Calculated properties

At the PET-OMAD-S (machine-learned potential) level, Hg5ZnS2Te4 (space group P3m1) (remark: without LO-TO splitting) shows a highest zone-center phonon of 293 cm⁻¹.
At the BEEF-vdW level, Al1 Ni2 Ti1 (space group P4/mmm, No. 123) (remark: without LO-TO splitting) shows a highest zone-center phonon of 343 cm⁻¹.